formula  space group  functional  percent change in lattice parameter a per 1% change in volume  Δc/c (%) per 1% ΔV/V
LaCuO2  P63/mmc  DFT (r2SCAN)  0.39  0.23
6R-TaSe2  R3m  r2SCAN+rVV10  0.14  0.72